First-principles data

[r2SCAN] monoclinic RhPt5B3 (#12): mean imaginary part of the interband dielectric function from 800 to 2500 nm = 21
[r²SCAN+rVV10 with HSE06 band edges] film of Ag2O(110) on tetragonal BaTiO3(110): valence band offset ΔE_v (positive if lower in BaTiO3) = 1.49 eV, conduction band offset ΔE_c (positive if lower in BaTiO3) = -0.764 eV
[r²SCAN+D4] triclinic LiBiO2(OH)2 (#1): magnetization M = 0.00 μB/atom
[r2SCAN] monoclinic Sc4Cu3Au2 (#12): bandwidth of hyperbolic dispersion = 0.00 eV, mean imaginary part of the interband dielectric function from 800 to 2500 nm = 33
[r²SCAN+rVV10 shifted to the HSE06 gap] Ba2LaAg5Se6 (C2/m): n(0) = 2.65, high-frequency relative permittivity = 7.02, refractive index at 589 nm = 2.95, long-wavelength birefringence = 0.089, birefringence value (Δn) at λ = 589 nm = 0.075, direct-transition absorption onset at α = 1 × 10⁴ cm⁻¹ = 2.26 eV
[r²SCAN+U] triclinic Mn3Nb(PO4)4 (#1): stiffness matrix element C44 = 35.4 GPa, stiffness matrix element C55 = 34.4 GPa, stiffness matrix element C66 = 22.5 GPa, stiffness matrix element C14 = -0.9 GPa, stiffness matrix element C15 = 1.5 GPa, stiffness matrix element C16 = -0.7 GPa
[r2SCAN] orthorhombic Cu13Si12O12 (#21), spin-restricted: computed E_gap = 0.00 eV
[r²SCAN+rVV10] monoclinic Ba3Sn2S7 (#14): energy separation between the two highest valence bands = 0.00 eV